r2SCAN+rVV10 gives Cs2KMnAs2 [Ibam] an atomic volume of 34.1 Å^3/atom. r2SCAN meta-GGA predicts that BaSr₃In₄ [P4/mmm] has a bare plasma frequency ωpl of 4.19 eV, a Fermi velocity vF (rms) of 7.12 ×10⁵ m/s, a ρ0 × λ of 21.8 ×10⁻¹⁶ Ω m², an ωp,min of 3.48 eV, a largest principal plasma frequency of 4.50 eV and a ρλ product along the best axis of 18.6 ×10⁻¹⁶ Ω m². r2SCAN meta-GGA predicts that Ca4Ta2O9 [P-3c1] has a G-modulus of 57 GPa and an E-modulus of 148 GPa. r2SCAN meta-GGA predicts that Sc₁₀Ga₃As₃ [P6̄2m] has a resistivity–mean free path product along the worst axis of 70.0 ×10⁻¹⁶ Ω m² and a transport spin polarization of 27 %.